When Bi2CrZr3Hf3 (P-62m) is calculated with r²SCAN, the cell volume V is 201.7 Å³, the number of atoms in the cell is 9 and the volume per atom is 22.41 Å³.
We ran WC on Ni2FeO4 (Fd-3m) (remark: doubtful) and found that its cell volume V is 513.2 Å³ and its number of formula units Z is 8.
When Fe2BeSi (Fm-3m) is calculated with OFR2, the cell volume V is 152.5 Å³, the number of atoms in the cell is 16 and the volume per atom is 9.529 Å³.
We ran r²SCAN+rVV10 on TlAu2Ba6I3 (C2/m) and found that its cell volume V is 1009 Å³ and its number of formula units Z is 2.
When InAgAuPd (P42/mmc) is calculated with r²SCAN, the cell volume V is 139.2 Å³, the number of formula units Z is 2 and the volume per atom is 17.40 Å³.
We ran LDA on MoPbBa2O6 (C2/m) and found that its cell volume V (Z = 2) is 309.2 Å³.
When TlKO2 (R-3m) is calculated with PBEsol, the cell volume V (hexagonal axes) is 187.5 Å³ and the number of atoms in the cell is 12.
We ran r²SCAN on LuLiO2 (I41/amd) and found that its cell volume V (Z = 4) is 189.7 Å³.
When Cu6Si2O7 (P2/c) is calculated with PBEsol, the cell volume V is 334.8 Å³ and the number of formula units Z is 2.
We ran r²SCAN on CeRh4Zn3 (R-3m) and found that its cell volume V (hexagonal axes) is 361.2 Å³ and its number of formula units Z is 3.
We ran MACE-MPA-0 (machine-learned potential) on Fe7Co3Pd3Ni (P4mm) and found that its cell volume V (Z = 1) is 178.0 Å³.
When C18H4I4N4S4 (P-1) is calculated with r²SCAN+D3(BJ), the cell volume V (Z = 1) is 544.3 Å³.